{"compound": "Sc3TiZn4", "space_group": "P4/mmm", "method": "r²SCAN", "mass per unit volume [g/cm3]": 5.238, "average nearest-neighbor distance [Å]": 2.815, "unit-cell edge length a [Å]": 3.269, "c-axis lattice parameter [Å]": 13.18, "mean first-shell distance ⟨R⟩ for the Zn site [Å]": 3.013}
{"compound": "potassium mercury aluminum sulfide (KHg2AlS4)", "space_group": "I222", "system": "(100) facet, t_film = 12.8 Å", "method": "HSEsol+SOC", "surface ionization potential (IP) [eV]": 6.67}
{"compound": "ordered Sc2Se2.5S0.5", "space_group": "C2/m", "system": "mobile holes (h⁺)", "method": "r2SCAN + spin-orbit coupling", "remark": "The undoped crystal's own electrons and holes change the coefficient by 10 μV/K or more up to 10²⁰ per cm³ at 300 K, up to 10²⁰ at 600 K and up to 10²¹ at 900 K, and the second set's often at heavier doping and lower temperature too. Those values, of which some even have their sign reversed, hang on the overlap, and on giving electrons and holes the same relaxation time. r2SCAN can close a real gap. HSE06 gives these bands a gap of 0.40 eV", "S at carrier concentration 1e+18 cm⁻³ and T = 600 K [μV K⁻¹]": -25, "S at carrier concentration 1e+19 cm⁻³ and T = 600 K [μV K⁻¹]": -19, "S at carrier concentration 1e+20 cm⁻³ and T = 600 K [μV K⁻¹]": 37, "S at carrier concentration 1e+21 cm⁻³ and T = 600 K [μV K⁻¹]": 71}
{"compound": "kesterite Cu2BeSnSe4", "method": "r²SCAN", "remark": "signs depend on the cell's orientation", "piezoelectric constant d14 [pC/N]": -1.4, "piezoelectric constant d15 [pC/N]": -1.5, "piezoelectric constant d31 [pC/N]": -0.5, "piezoelectric constant d36 [pC/N]": -2.0}